Computed values

According to DFT-LDA, ScCrO4 (#141) (collinear AFM, moments changing sign from one (001) plane to the next) has a calculated bandgap of 0.00 eV.